Computed values

Compound	Space group	Functional	Result
CaNiCd2	Cmcm, #63	r²SCAN	flat-surface absorptance averaged over the solar spectrum 34 %; quasi-static Q_LSPR (−ε1/ε2) at 633 nm 0.51; reflectivity at 633 nm 63 %; luminous transmittance in daylight (10 nm film) 31 %; reflectivity difference ΔR between polarisations at λ = 633 nm 20 points; ratio of the second-largest to the largest principal plasma energy 0.80
ordered Zr0.5Ti0.5NiH3	Amm2, #38	r2SCAN+rVV10	flat-surface absorptance averaged over the solar spectrum 51 %; quasi-static Q_LSPR (−ε1/ε2) at 1064 nm 0.00; reflectivity at 1064 nm 51 %; luminous transmittance in daylight (10 nm film) 31 %; reflectivity difference ΔR between polarisations at λ = 1064 nm 6 points
Ba3Sn4F2	I4/mmm	r2SCAN+rVV10	flat-surface absorptance averaged over the solar spectrum 35 %; quasi-static Q_LSPR (−ε1/ε2) at 633 nm 1.20; reflectivity at 633 nm 66 %; luminous transmittance in daylight (10 nm film) 62 %; reflectivity difference ΔR between polarisations at λ = 633 nm 53 points
CaTl2Pb	P4/mmm	r²SCAN	flat-surface absorptance averaged over the solar spectrum 18 %; quasi-static Q_LSPR (−ε1/ε2) at 532 nm 1.75; reflectivity at 532 nm 79 %; luminous transmittance in daylight (10 nm film) 27 %; reflectivity difference ΔR between polarisations at λ = 532 nm 4 points; ratio of the second-largest to the largest principal plasma energy 0.98
LiZnIn	Pnma, #62	r²SCAN	flat-surface absorptance averaged over the solar spectrum 32 %; quasi-static Q_LSPR (−ε1/ε2) at 250 nm 2.42; reflectivity at 250 nm 77 %; luminous transmittance in daylight (10 nm film) 13 %; reflectivity difference ΔR between polarisations at λ = 250 nm 9 points
LiHfRh2	Fm-3m, #225	r²SCAN	flat-surface absorptance averaged over the solar spectrum 39 %; quasi-static Q_LSPR (−ε1/ε2) at 633 nm 0.71; reflectivity at 633 nm 64 %; luminous transmittance in daylight (10 nm film) 40 %; reflectivity difference ΔR between polarisations at λ = 633 nm 0 points; ratio of the second-largest to the largest principal plasma energy 1
YIrP	I41md	r²SCAN	flat-surface absorptance averaged over the solar spectrum 48 %; quasi-static Q_LSPR (−ε1/ε2) at 633 nm 0.00; reflectivity at 633 nm 48 %; luminous transmittance in daylight (10 nm film) 29 %; reflectivity difference ΔR between polarisations at λ = 633 nm 13 points
Hf2ZrN	Cmmm, #65	r²SCAN	flat-surface absorptance averaged over the solar spectrum 46 %; quasi-static Q_LSPR (−ε1/ε2) at 633 nm 0.01; reflectivity at 633 nm 56 %; light transmittance τv for a 10-nm-thick layer 24 %